Computed values

Within r2SCAN shifted to the HSE06 gap + SOC, BaTlBi in P3m1 is found to have a calculated absorption onset energy minus bandgap of 0.11 eV, a direct optical absorption onset E_onset at 10 μm⁻¹ of 0.50 eV, a 589 nm absorption coefficient due to k-conserving transitions of 50 per μm and an ideal PCE at 0.5 μm absorber thickness (direct transitions only) of 3.9 %. Ga3Bi in Pm-3m was studied in r²SCAN, where its average net Bader charge per Ga atom equals 0.03 e and its average net Bader charge per Bi atom equals -0.08 e. UCr5P3 in P21/m was studied in r²SCAN, where its resistivity–mean free path product along the worst axis equals 120 ×10⁻¹⁶ Ω m². Sc2GaAlN4 in C2/m (P = 8 GPa) was studied in HSE06, where its calculated smallest direct gap equals 2.791 eV.